Computed values

HSE06 gives the complex formed by phosphorus on the indium site and phosphorus on the indium site in zinc-blende InP a charge-state transition level (0/+2) referenced to the VBM of 1.13 eV, a charge-state transition level (0/+2) under the CBM of 0.22 eV, a charge-state transition level (-2/0) referenced to the VBM of 1.29 eV and a charge-state transition level (-2/0) under the CBM of 0.06 eV.

r2SCAN with HSE06 band edges gives tin on the sulfur site in La2SnS5 [Pbam, No. 55] (site 4g at 0.19 0.07 0) (remark: further charges may be stable) a charge-state transition level (+3/+4) referenced to the VBM of 0.15 eV, a charge-state transition level (+3/+4) under the CBM of 0.44 eV, a charge-state transition level (+2/+3) referenced to the VBM of 0.33 eV, a charge-state transition level (+2/+3) under the CBM of 0.26 eV, a charge-state transition level (0/+2) referenced to the VBM of 0.57 eV and a charge-state transition level (0/+2) under the CBM of 0.03 eV.

HSE06 gives erbium substituting for strontium in SrGa2As2O7 [R32, No. 155] (remark: The perfect crystal gains by a distortion that a defect or a carrier set off in another calculation, so it is probably unstable at 0 K, and these numbers are for the undistorted form; 4f levels left out) a charge-state transition level (0/+1) referenced to the VBM of 3.86 eV, a charge-state transition level (0/+1) under the CBM of 1.52 eV, a charge-state transition level (-1/0) referenced to the VBM of 4.09 eV and a charge-state transition level (-1/0) under the CBM of 1.29 eV.

r2SCAN with HSE06 band edges gives interstitial manganese in ferroelectric orthorhombic HfO2 (remark: further charges may be stable) a charge-state transition level (-3/-2) referenced to the VBM of 5.51 eV and a charge-state transition level (-3/-2) under the CBM of 0.58 eV.